crystal	space group	functional	theoretical E_gap [eV]
Na2(N3)(OCN)	R3m	r²SCAN	4.28